{"formula": "MgScPdNi", "sg": "F-43m, No. 216", "xc": "r2SCAN+rVV10", "density of states N(E) averaged over approximately EF ± 0.4 eV [states/eV per atom]": 0.588}
{"formula": "Ba3CaNi", "sg": "R-3m", "xc": "r2SCAN", "density of states N(E) averaged over approximately EF ± 0.4 eV [states/eV per atom]": 0.841}